Q: What does HSE06 hybrid DFT give for Ba3In2O5F2 [I4/mmm]?
A: The calculated Eg is 3.22 eV.

Task: estimate the r2SCAN+rVV10 with HSE06 band edges result for Zn-site Al in ordered ZnTe0.25Se0.75 [P-43m] (in the growth that favours it most).
Answer: E_form at the VBM (q = +1) -1.18 eV, E_form at the VBM (q = 0) 0.93 eV and E_form at the VBM (q = -1) 3.52 eV

Q: What does r2SCAN+rVV10 give for amorphous 73.4SiO2-26.6Al2O3 (mol%) (remark: a learned potential made the glass)?
A: The ρ is 2.41 g/cc.

Q: What does r2SCAN with HSE06 band edges give for interstitial H in CrVO4-type InPO4 [Cmcm] (remark: further charges may be stable)?
A: The ZPL position for hole capture by a center of charge 0 is 4.02 eV, the reorganization energy for hole capture by the q = 0 defect is 1.55 eV, the average phonon energy for hole capture in charge state 0 is 68 meV, the lower bound on the HR factor for hole capture at charge 0 is 22.7, the crossing-point barrier for nonradiative multiphonon hole capture by the center in charge state 0 is 0.99 eV and the peak photon energy emitted if hole capture by the 0 charge state is radiative is 2.48 eV.

Task: estimate the r2SCAN+rVV10 result for Zr2AsSe6 [C2/m].
Answer: lightness (L*) 64, CIELAB a* 1, CIE b* 0.00 and chroma (C*ab) 1

Q: What does r2SCAN meta-GGA give for Tb5Ge3C [P6_3/mcm] (remark: has imaginary modes; without LO-TO splitting)?
A: The maximum zone-center phonon frequency (no LO-TO splitting) is 563 cm-1.

Task: estimate the DD-RSH-CAM result for N on Si's site in NaSi [C2/c] (site 8f at 0.06 0.2 0.69) (remark: further charges may be stable).
Answer: transition level ε(1+/1-) measured from the VBM 1.37 eV and transition level ε(1+/1-) measured down from the CBM 0.47 eV

Task: estimate the r2SCAN+D3(BJ) result for alpha-CdP2 (-1.5% uniaxial strain along [010]).
Answer: total (electronic + ionic) dielectric constant 10.4

Q: What does r2SCAN+D3(BJ) give for ordered In0.5Al0.25Ga0.25S0.25Se0.75 [Cm]?
A: The hole eff. mass (directional harmonic avg.) is 0.361 mₑ, the highest zone-center phonon frequency of the computed cell is 382.7 cm-1 and the energy of mixing ΔE_mix (reference states: In2Ga2SSe3 and In2Al2SSe3, both in space group Cm) is -6.131 meV per atom.

Q: What does r2SCAN meta-GGA give for FePd4Cu [Cmmm]?
A: The bulk modulus K is 179 GPa.

Task: estimate the r2SCAN meta-GGA result for La2Pd6Ge [R-3m].
Answer: interband ε2 averaged over 800–2500 nm 23

Task: estimate the r2SCAN+rVV10 result for Rb2Pb2Te2Se [C2/m].
Answer: Vzz(Te) 14.0 ×10²¹ V/m², asymmetry parameter η of the Te EFG tensor 0.35, Vzz(Se) 19.4 ×10²¹ V/m² and asymmetry parameter η of the Se EFG tensor 0.32

Task: estimate the vdW-DF-cx result for BaSrCaFeO6 [F-43m].
Answer: calculated Eg 0.00 eV

Q: What does WC give for ZrZn2 [Fd-3m] (on the lattice of ZrCo2)?
A: The density of states within about 0.2 eV of the Fermi energy is 1.022 states/eV per atom.

Q: What does r2SCAN+rVV10, against HSE06's band edges give for Te-site Sb in CuGaTeSe [I2_12_12_1]?
A: The trap depth of the deepest defect level, relative to the nearest band edge is 0.20 eV and the dopant acceptor level above the VBM is 0.20 eV.

Task: estimate the HSE06 hybrid DFT result for Ca8AuBi5 [I-4].
Answer: calculated Eg 0.85 eV